First-principles data

1. Mg2Cr3VS8 in No. 166, 600 K: r2SCAN frequency at which the normalised accumulated lattice thermal conductivity for 100 nm crystallites reaches 50% 73 cm-1, frequency at which the normalised accumulated lattice thermal conductivity for 100 nm crystallites reaches 90% 218 cm-1
2. Al5Sb3Te3 in Pmm2, at 300 K: r2SCAN+rVV10 frequency at which the normalised accumulated lattice thermal conductivity for 100 nm crystallites reaches 50% 61 cm-1, frequency at which the normalised accumulated lattice thermal conductivity for 100 nm crystallites reaches 90% 111 cm-1
3. NaBa4Ru3O12 in No. 186, 300 K: r2SCAN frequency at which the normalised accumulated lattice thermal conductivity for 100 nm crystallites reaches 50% 55 cm-1, frequency at which the normalised accumulated lattice thermal conductivity for 100 nm crystallites reaches 90% 166 cm-1
4. YbOCl in No. 166, 600 K: r2SCAN+rVV10 frequency at which the normalised accumulated lattice thermal conductivity for 100 nm crystallites reaches 50% 79 cm-1, frequency at which the normalised accumulated lattice thermal conductivity for 100 nm crystallites reaches 90% 141 cm-1
5. Ca2MnWN4 in No. 31, 300 K: r2SCAN frequency at which the normalised accumulated lattice thermal conductivity for 100 nm crystallites reaches 50% 71 cm-1, frequency at which the normalised accumulated lattice thermal conductivity for 100 nm crystallites reaches 90% 182 cm-1
6. Sr2BiGaS5 in Cmc21, at 600 K: r2SCAN+rVV10 frequency at which the normalised accumulated lattice thermal conductivity for 100 nm crystallites reaches 50% 43 cm-1, frequency at which the normalised accumulated lattice thermal conductivity for 100 nm crystallites reaches 90% 145 cm-1
7. BaIn2(P2O7)2 in No. 15, 300 K: r2SCAN frequency at which the normalised accumulated lattice thermal conductivity for 100 nm crystallites reaches 50% 59 cm-1, frequency at which the normalised accumulated lattice thermal conductivity for 100 nm crystallites reaches 90% 215 cm-1
8. Ca3Mg2Cu2As4 in No. 164, 300 K: r2SCAN frequency at which the normalised accumulated lattice thermal conductivity for 100 nm crystallites reaches 50% 82 cm-1, frequency at which the normalised accumulated lattice thermal conductivity for 100 nm crystallites reaches 90% 145 cm-1